[r2SCAN+rVV10] SrAt₂ in P3̄m1, trigonal: cell volume V = 144.2 Å³, number of formula units Z = 1, volume per atom = 48.06 Å³